Simulation summary

AuAg6Zn2, (110) slab, approximately 11 Å thick, indexed in the unit cell of the ordered structure
functional: DFT-PBEsol
theoretical E_gap: 0.00 eV

InAl3As2Sb2 (R3m)
functional: optB88-vdW
theoretical E_gap: 0.22 eV

Tl2GaGe3SiBO12 (I-4)
functional: hybrid DFT (HSE06)
theoretical E_gap: 5.25 eV

GdIrSi (P213)
functional: hybrid DFT (HSE06)
theoretical E_gap: 0.00 eV

AgAlSiSe4 (I-4)
functional: hybrid DFT (HSE06)
theoretical E_gap: 2.87 eV

orthorhombic S (Pnnm)
functional: HLE17
theoretical E_gap: 2.69 eV
experiment: S (native sulfur, Fddd): band gap 2.6 eV (approximate)

monoclinic Ca2Al3Si3O13 (P21/m)
functional: hybrid DFT (HSE06)
theoretical E_gap: 1.83 eV

rhombohedral KCd2Zn2As2P (R-3m)
functional: hybrid DFT (HSE06)
theoretical E_gap: 0.91 eV

LiInSiO4 olivine
functional: hybrid DFT (HSE06)
theoretical E_gap: 5.10 eV

Cs2Mg3GeAs4 (C222)
functional: hybrid DFT (HSE06)
theoretical E_gap: 1.38 eV

cubic ZrRhIrIn (F-43m)
functional: DFT (r2SCAN)
theoretical E_gap: 0.00 eV

tetragonal SrCu2Te2 (I4/mmm), under uniaxial strain of +2.4% in the [100] direction
functional: hybrid DFT (HSE06)
theoretical E_gap: 1.08 eV

h-BN (P63/mmc), +4.5% [11-20]/[1-100] shear strain
functional: HISS
theoretical E_gap: 6.04 eV
experiment: unstrained BN (hexagonal, P63/mmc): band gap 6.5 eV (approximate)

orthorhombic KBaSrYTi4O12 (Imm2)
functional: hybrid DFT (HSE06)
theoretical E_gap: 3.77 eV

triclinic C14H15NO6 (P-1)
functional: r2SCAN+rVV10
theoretical E_gap: 2.58 eV

orthorhombic AlSBr (Pmn21), constrained to the GaSBr lattice
functional: r2SCAN+D3(BJ)
theoretical E_gap: 3.12 eV